Simulation summary

## AuCu$_3$Y$_2$ [Fmmm]
r2SCAN results
optical reflectivity R at 450 nm: 41 %
optical reflectivity R at 550 nm: 71 %
optical reflectivity R at 633 nm: 77 %
optical reflectivity R at 650 nm: 77 %

## AlMg$_2$Sr$_2$LiN$_4$ [P1]
HSE06 results
calculated electronic band gap: 2.83 eV

## ZnBa$_3$As$_2$O [P4/mmm]
PBEsol results
remark: doubtful: the gap is so narrow that the bands may be inverted
electron band mass: 0.41 m_e

## BaSr2CaPt [P4/mmm]
r2SCAN results
logarithmic derivative of the magnetic moment with respect to volume: 6.63
bulk modulus (K): 23.6 GPa

## TiMnIrZn [F-43m]
r2SCAN results
CIELAB lightness: 73
CIELAB a*: 4
b* value: -4
CIELAB chroma C*: 6

## BeScSi [P-6m2]
a calculation of the electrons' pair interaction (RPA screening on LDA's bands) results
Fermi-surface-averaged screened Coulomb interaction μ: 0.26

## BaSc2Si3O10 [P21/m]
r2SCAN results
single-crystal elastic constant C44: 47.3 GPa
single-crystal elastic constant C55: 68.3 GPa
single-crystal elastic constant C66: 63.7 GPa
single-crystal elastic constant C15: -27.2 GPa
single-crystal elastic constant C25: 3.7 GPa
single-crystal elastic constant C35: -24.4 GPa

## (100) Nb$_8$Ta surface [I4/mmm], 14.7 Å slab
PBEsol results
work function φ: 3.71 eV

## WAlB [Cmcm], (111) surface
r2SCAN results
surface energy σ: 2.17 J/m²

## (221) Pt$_2$TiMg surface [Fm-3m]
PBEsol results
work function φ: 4.22 eV

## Pt$_2$La$_5$As [I4/mcm]
r2SCAN results
single-crystal elastic constant C11: 81.1 GPa
single-crystal elastic constant C12: 56.6 GPa
single-crystal elastic constant C13: 43.1 GPa
single-crystal elastic constant C33: 68.9 GPa
single-crystal elastic constant C44: 18.0 GPa
single-crystal elastic constant C66: 20.6 GPa

## CBBF [R32]
r2SCAN results
rigidity modulus: 37.3 GPa
modulus of elasticity in tension: 92.4 GPa
Poisson's coefficient ν: 0.24
ρ: 3.36 g/cc
bulk modulus (K): 42.2 GPa
Ranganathan–Ostoja-Starzewski anisotropy index: 3.9

## TiTa6W5 [Immm]
r²SCAN, for its lowest face results
surface energy γ: 2.89 J/m²
work function Φ: 4.77 eV

## Al$_2$O$_3$–crystalline NiW interface, with 7 interfacial O atoms per nm²
r2SCAN results
remark: a learned potential made the glass
Φ$_m$ of the separated electrode: 5.127 eV
ideal work of separation with unrelaxed surfaces: 1.791 J/m²

## PdLaCa$_2$Ba [P4/mmm]
r2SCAN results
average QTAIM atomic volume of Ba: 44.3 Å³
average QTAIM atomic volume of Ca: 21.8 Å³
average QTAIM atomic volume of La: 52.0 Å³
average QTAIM atomic volume of Pd: 58.0 Å³

## Nb$_2$CaF$_{12}$ [C2]
r²SCAN and r²SCAN+rVV10 results
index of refraction (polarization at polar angle 21° from z, azimuth 0° from x): 1.500
refractive index for polarisation parallel to the b-axis: 1.506
index of refraction (polarization at polar angle 69° from z, azimuth 180° from x): 1.507

## Ru$_2$ScSi [Cmcm]
r2SCAN results
rigidity modulus: 87.0 GPa
modulus of elasticity in tension: 227 GPa
Poisson's coefficient ν: 0.30
ρ: 7.72 g/cc
bulk modulus (K): 190 GPa
Ranganathan–Ostoja-Starzewski anisotropy index: 0.26

## Bi4Te4SeS [P2/m], -2.25% uniaxial strain along [010], other dimensions held
rev-vdW-DF2 results
elastic strain energy: 4.090 meV per atom
uniaxial tensile stress (negative in compression): -1.810 GPa

## Y2SnTe [I41/amd]
r²SCAN+rVV10 results
volume-normalized absorption cross section of a small nanosphere in water (400–700 nm): 15 μm²/μm³
volume-normalized absorption cross section of a small nanosphere in water (700–1350 nm): 6.4 μm²/μm³

## Mn7Si3O14 [P21]
HSE06 results
highest Mn on-site moment magnitude within atom-centered spheres: 4.25 μB

## Os$_2$CoBa$_4$O$_{12}$ [R-3m]
r²SCAN+U results
net magnetization: 0.05 μB/atom

## chalcopyrite magnesium silicon nitride
evGW0@r²SCAN results
calculated electronic band gap: 5.10 eV
measured: MgSiN2 (Pna21): band gap = 5.6 eV (X-ray emission and absorption)

## IrRuMnTi [F-43m]
r2SCAN results
Bader partial charge averaged over Ti sites: 1.55 e
Bader partial charge averaged over Mn sites: 0.79 e
Bader partial charge averaged over Ru sites: -0.79 e
Bader partial charge averaged over Ir sites: -1.54 e

## RuSi [Pnma]
HISS results
electronic density of states near the Fermi level (within about 0.2 eV): 0.361 states/eV per atom